Computed values

Within r²SCAN+rVV10, NiTaS₃ (P2₁/m) is found to have a nearest neighbours (Ni–S) of 2.17 Å and a nearest neighbours (Ta–S) of 2.33 Å.